DFT results

TiMnAu6 [C2/m] by PBEsol (remark: without LO-TO splitting) -> highest zone-center phonon frequency 204 cm-1
Sr2Y2O5 [P4/mmm] by PBEsol (remark: without LO-TO splitting) -> highest zone-center phonon frequency 710 cm-1
VW2MoSi8 [Pmmm] by PBEsol (remark: without LO-TO splitting) -> highest zone-center phonon frequency 458 cm-1
ZrSiC2 [P63mc] by PET-OMAD-S (machine-learned potential) (remark: without LO-TO splitting) -> highest zone-center phonon frequency 813 cm-1
GePbCSn [Cc], at 5 GPa by r2SCAN (remark: without LO-TO splitting) -> highest zone-center phonon frequency 592 cm-1
ordered In0.75Al0.25P0.75Sb0.25 [Pmm2], +3% biaxial strain in the (100) plane by optB88-vdW (remark: without LO-TO splitting) -> highest zone-center phonon frequency 342 cm-1
VCr7 [I4/mmm] by HSE06 (remark: without LO-TO splitting) -> highest zone-center phonon frequency 386 cm-1
V2CoPd [P4/mmm] by SevenNet-l3i5 (machine-learned potential) (remark: without LO-TO splitting) -> highest zone-center phonon frequency 234 cm-1
Ga2AlBP4 [P3m1], +3% biaxial strain in the (10-10) plane by r2SCAN (remark: without LO-TO splitting) -> highest zone-center phonon frequency 656 cm-1
Sc2InBN4 [Pm] by HSE06 (remark: without LO-TO splitting) -> highest zone-center phonon frequency 1123 cm-1
CoPdS2 [P-6m2] by PBEsol (remark: without LO-TO splitting) -> highest zone-center phonon frequency 435 cm-1
Ta2Ru3Al [Cmmm] by SevenNet-l3i5 (machine-learned potential) (remark: doubtful: it relaxed to a cell whose proportions differ from the given one's by over 8%; without LO-TO splitting) -> highest zone-center phonon frequency 269 cm-1
Co(CH4N2S)2(SCN)2 [P-1] by r2SCAN+rVV10 (remark: without LO-TO splitting) -> highest zone-center phonon frequency 3538 cm-1
ordered Mg0.8Hg0.2S [R3m] by r2SCANh (remark: without LO-TO splitting) -> highest zone-center phonon frequency 410 cm-1
Ca3B2N4 [Pnnm] by r2SCAN (remark: without LO-TO splitting) -> highest zone-center phonon frequency 1816 cm-1
Ti2Co8NiGa [P3m1] by MACE-MPA-0 (machine-learned potential) (remark: without LO-TO splitting) -> highest zone-center phonon frequency 361 cm-1
Ag2P2O7 [C2/m], +2.25% shear strain between [001] and [010] by PBEsol (remark: without LO-TO splitting) -> highest zone-center phonon frequency 1087 cm-1
NiRhF6 [R-3], on the lattice of ZnRhF6 by CHGNet 0.3.0 (machine-learned potential) (remark: without LO-TO splitting) -> highest zone-center phonon frequency 514 cm-1
Cs2K2OAt2 [I4/mmm], on the lattice of Cs2Rb2OAt2 by PET-MAD-S 1.6+D3(BJ) (machine-learned potential) (remark: without LO-TO splitting) -> highest zone-center phonon frequency 251 cm-1
NaOH [P2_1/m] by r2SCAN+rVV10 (remark: has imaginary modes; without LO-TO splitting) -> highest zone-center phonon frequency 3776 cm-1
Pd2AuZn3 [P4/mmm], at 2.5 GPa by PBEsol (remark: without LO-TO splitting) -> highest zone-center phonon frequency 214 cm-1
Ni2PdS4 [Cmmm], at 6 GPa by r2SCAN (remark: without LO-TO splitting) -> highest zone-center phonon frequency 334 cm-1
Au2CuSn [R3m], -1.5% biaxial strain in the (10-10) plane, other dimensions held by SevenNet-0 (machine-learned potential) (remark: without LO-TO splitting) -> highest zone-center phonon frequency 184 cm-1
Na2PdF4 [P2_1/c] by r2SCAN (remark: without LO-TO splitting) -> highest zone-center phonon frequency 547 cm-1